Calculated properties

compound	symmetry	system	method	remark	result
triclinic BaAlGe5O2N7	P1	-	r2SCAN	-	volume per atom 14 A^3/atom
inverse spinel magnesium gallium oxide	Imma	substitutional nitrogen on the oxygen site, site 8i at 0.24 0.25 0.0	HSE06	-	(0/+1) defect level above the top of the valence band 1.19 eV; (0/+1) defect level below the bottom of the conduction band 3.36 eV; (-1/0) defect level above the top of the valence band 2.41 eV; (-1/0) defect level below the bottom of the conduction band 2.14 eV
orthorhombic Ba2CdAs2	Cmc2_1	(023) facet	r2SCAN	may be polar	surface energy per unit area 0.6 J/m^2
tetragonal VNi9Ga2	P4/mmm	-	r2SCAN	-	volume per atom 11 A^3/atom